First-principles data

Within r²SCAN+rVV10, Pb incorporated on the Ti sublattice (Pb_Ti) in 1T-titanium diselenide (substitution level 1/9) is found to have a DOS within ~0.4 eV of E_F of 0.299 states/eV per atom.
CdZnGa2La2 [No. 164] was studied in hybrid DFT (HSE06), where its DOS within ~0.4 eV of E_F equals 0.515 states/eV per atom.
Within r²SCAN+rVV10, RuTiBaO6 [No. 162] (under 4.5 GPa) is found to have a DOS within ~0.4 eV of E_F of 0.696 states/eV per atom.
A neutral Y vacancy (13-fold site) in Y8Ni [P-62m] (27-atom cell) was studied in DFT (r2SCAN), where its DOS within ~0.4 eV of E_F equals 1.290 states/eV per atom.